* CoGeTe (Pbca, No. 61): r2SCAN+rVV10 unit-cell volume 421.0 Å³, number of atoms in the cell 24
* CuCoPrB2 (F222, No. 22): r2SCAN volume of the conventional unit cell (20 atoms) 259.5 Å³
* FeCoSb (P4/nmm, No. 129): r2SCAN+rVV10 unit-cell volume (Z = 2) 93.33 Å³
* V3BiPb3O12 (Cc, No. 9): r2SCAN+D4 unit cell volume (Z = 4) 1256 Å³
* SnAlHf2 (P21/m, No. 11): r2SCAN volume of the conventional unit cell (8 atoms) 165.3 Å³, volume per atom 20.66 Å³
* GaIn3N4 (P-43m, No. 215): GFN1-xTB (tight binding) unit cell volume 128.4 Å³, number of formula units Z 1, volume per atom 16.05 Å³
* rutile SnO2: rVV10 unit cell volume 76.48 Å³, number of atoms in the cell 6
* In4Pd4Co4Zr3Hf (P-43m, No. 215): PBEsol unit cell volume 258.9 Å³, number of formula units Z 1, volume per atom 16.18 Å³
* Zn4Nb3Ta3 (Amm2, No. 38): PBEsol cell volume 323.2 Å³, number of atoms in the cell 20
* CdHgZn4Se6 (P3m1): PBEsol volume of the unit cell 291.8 Å³, number of atoms in the cell 12, volume per atom 24.31 Å³
* SrCs2I4 (I4/mmm, No. 139): r2SCAN+rVV10 unit cell volume (Z = 2) 760.5 Å³, volume per atom 54.32 Å³
* Co3Pt3NiSn (Amm2): r2SCAN conventional cell volume 222.3 Å³, number of formula units Z 2, volume per atom 13.89 Å³
* In2AuYb (Cmcm, No. 63): MACE-MPA-0 (machine-learned potential) unit cell volume 386.3 Å³, number of atoms in the cell 16
* Hg3Cs2S4 (Ibam, No. 72): vdW-DF2 unit cell volume (Z = 4) 1197 Å³
* Co4NiCuS8 (F-43m, No. 216): r2SCAN cell volume V 827.1 Å³, number of formula units Z 4
* Os2FeO6 (P42/mnm, No. 136): r2SCAN+U unit-cell volume 192.6 Å³, number of atoms in the cell 18
* geikielite (TiMgO3) (R-3, No. 148): PBEsol volume of the unit cell (hexagonal axes) 306.0 Å³, number of formula units Z 6
* NaNCO (R-3, No. 148): PET-MAD-S 1.6 (machine-learned potential) unit cell volume (hexagonal axes, 72 atoms) 1265 Å³
* Al5CuRu4 (P-6m2, No. 187): HSE06 conventional cell volume 137.3 Å³, number of formula units Z 1, volume per atom 13.73 Å³
* TiHf2MgN4 (R-3m, No. 166): r2SCAN unit cell volume (hexagonal axes) 261.4 Å³, number of formula units Z 3, volume per atom 10.89 Å³
* MgCaO4 (P21/c, No. 14): r2SCAN volume of the unit cell (12 atoms) 133.1 Å³, volume per atom 11.09 Å³
* chalcopyrite AlAgTe2: r2SCAN+rVV10 cell volume V 483.7 Å³, number of formula units Z 4
* Zr2Ca3O7 (I4/mmm, No. 139): SevenNet-l3i5 (machine-learned potential) cell volume (24 atoms) 351.6 Å³
* Zn4Pd5Sc (P4/mmm, No. 123): PET-OMAD-S (machine-learned potential) conventional cell volume 144.3 Å³, number of formula units Z 1